When Pb5SnBr12 (C2/m) is calculated with r2SCAN+rVV10 shifted to the HSE06 gap, the refractive index at long wavelengths is 2.21, the electronic permittivity is 4.88, the refractive index at 589 nm is 2.32, the birefringence at long wavelengths is 0.083, the birefringence at 589 nm is 0.093 and the Abbe number is 14.